Computed values

Within DFT-r2SCAN, Y8Ir (P-62m) is found to have an average Bader volume per Y atom of 29.4 Å3 and an average Bader volume per Ir atom of 37.0 Å3.
ZrTi2 (Cmcm) was studied in DFT-r2SCAN, where its average Bader volume per Zr atom equals 22.2 Å3 and its average Bader volume per Ti atom equals 17.9 Å3.
Within DFT-r2SCAN, K4CaSi3O9 (Ama2) is found to have an average Bader volume per K atom of 18.7 Å3, an average Bader volume per Ca atom of 12.2 Å3, an average Bader volume per Si atom of 2.9 Å3 and an average Bader volume per O atom of 17.1 Å3.
Within DFT-r2SCAN, BaSr3Nb4O12 (P4/mmm) is found to have an average Bader volume per Ba atom of 21.1 Å3, an average Bader volume per Sr atom of 16.6 Å3, an average Bader volume per Nb atom of 9.8 Å3 and an average Bader volume per O atom of 13.0 Å3.